Simulation summary

| Formula | Symmetry | System | Functional | Remark | Result | measured |
|---|---|---|---|---|---|---|
| Zr2AsPS2 | Imm2 | - | r²SCAN | - | elastic constant (C44) 65.8 GPa; elastic constant (C55) 60.0 GPa; elastic constant (C66) 82.3 GPa | - |
| MgSiO₃ perovskite | - | Mn(Mg) center, growth conditions most conducive to defect formation | r2SCAN with HSE06 band edges | - | formation energy with Fermi level in mid gap 0.25 eV | - |
| Fe₂Co₂Al | No. 139 | (103) face | r²SCAN | - | surface energy 2.59 J/m2 | - |
| Y₄Al₂O₉ | No. 14 | - | r²SCAN | - | highest phonon frequency 926 cm-1; highest longitudinal phonon frequency at gamma 926 cm-1; mean phonon frequency 378 cm-1; Debye temperature of the mean phonon frequency 724 K; widest phonon gap 116 cm-1; zero point energy 70.2 meV/atom | - |
| Rh₂ZnAl₈ | No. 12 | - | r²SCAN | - | reflectance (450 nm) 59 %; reflectance (550 nm) 59 %; reflectance (633 nm) 60 %; reflectance (650 nm) 59 % | - |
| δ′-SrSiO₃ | - | V(Si) center, Wyckoff 4e, fractional coordinates (0.16, 0.09, 0.41), defect formation energy minimized over allowed chemical potentials | r2SCAN with HSE06 band edges | - | formation energy with Fermi level at valence band top (charge +2) 3.29 eV; formation energy with Fermi level at valence band top (charge +1) 3.64 eV; formation energy with Fermi level at valence band top (charge 0) 4.87 eV; formation energy with Fermi level at valence band top (charge -1) 6.99 eV; formation energy with Fermi level at valence band top (charge -2) 10.50 eV; formation energy with Fermi level at valence band top (charge -3) 14.10 eV | - |
| Y3Ag2AuCu3In3 | Imm2 | - | GGA-PBEsol | - | bulk modulus 95 GPa | - |
| ZnCoF₄ | No. 15 | - | r2SCAN+U | - | volume 10.9 Å³/atom | - |
| K₂WO₃S | No. 12 | - | r2SCAN with spin–orbit coupling | - | valence spin splitting 0.00 meV; valence spin splitting coefficient α 0.00 eV Å; conduction spin splitting 0.00 meV; conduction spin splitting coefficient α 0.00 eV Å | - |
| TlCl₂Br | No. 8 | external pressure of 4.5 GPa | rVV10 | - | lowest optical phonon at the zone centre (negative if imaginary) 30.27 cm⁻¹ | - |
| Ti₃VC₂N₂ | No. 99 | - | GGA-PBEsol | - | volume 9.3 Å³/atom | - |
| La₂SbSe | No. 166 | - | GGA-PBEsol | - | density of states within about 0.4 eV of the Fermi level 0.448 states/eV per atom | - |
| TiRhPd | No. 194 | - | r²SCAN | - | unscreened plasma energy of free electrons 3.98 eV; least unscreened plasma energy over polarisations 3.93 eV; lowest plasmon 9.83 eV; sunlight absorbed by an opaque piece 41 %; daylight through a 10 nm film 10 %; width of hyperbolic range 0.00 eV | - |
| Ca₂Al₂Se₅ | No. 164 | - | rev-vdW-DF2 | - | lowest optical phonon at the zone centre (negative if imaginary) 37.19 cm⁻¹; mean lattice thermal conductivity at 300 K 6.942 W/(m K); lattice thermal conductivity across the c axis at 300 K 9.909 W/(m K); lattice thermal conductivity along the c axis at 300 K 1.009 W/(m K); mean lattice thermal conductivity at 300 K with a single isotope of each element 7.256 W/(m K) | - |
| LiAg₃Ru₂O₆ | No. 12 | at a temperature of 600 K | r²SCAN | - | cubic forces at classical thermal displacements percent of harmonic 25; four phonon percent of heat carrying phonons scattering 21; tunnelling percent of conductivity 9 | - |
| HfZr₂Ti₄N₇ | No. 160 | - | HSE | - | density of states within about 0.4 eV of the Fermi level 0.313 states/eV per atom | - |
| In₇GeIrO₈ | No. 216 | Hᵢ center | r2SCAN with HSE06 band edges | - | transition level above valence band (+1/0) 1.38 eV; transition level below conduction band (+1/0) 0.01 eV | - |
| spinel CdCr₂S₄ | No. 227 | - | vdW-DF-cx | - | lattice constant a 10.196 Å | a = 10.19 Å (spinel) |
| Bi₄Se₃S₃ | No. 26 | F(S) center, site 2b, x/a = 0.5, y/b = 0.45, z/c = 0.27 | HSE | further charges may be stable | transition level above valence band (+1/-1) 1.59 eV; transition level below conduction band (+1/-1) 0.09 eV | - |
| Hf₁₈Ti₁₉Si₁₇ | No. 160 | - | r²SCAN | - | bulk modulus 146 GPa | - |
| Ta4CuGa | I422 | - | r2SCAN+rVV10 | - | density of states within about 0.4 eV of the Fermi level 0.642 states/eV per atom | - |
| Sn₂SiGe₂ | No. 160 | - | HSE | - | formation energy 0.12 eV/atom | - |
| Sc₃IrO | No. 63 | - | r²SCAN | - | elastic constant (C44) 46.9 GPa; elastic constant (C55) 78.4 GPa; elastic constant (C66) 74.1 GPa | - |
| La₂Pd₄AuP₃ | No. 115 | - | r²SCAN | - | states at the Fermi level per eV per atom of its element (La 5d) 0.48; states at the Fermi level per eV per atom of its element (La 4f) 0.11; states at the Fermi level per eV per atom of its element (Pd 4d) 0.37; states at the Fermi level per eV per atom of its element (Au 5d) 0.096; states at the Fermi level per eV per atom of its element (P 3p) 0.51 | - |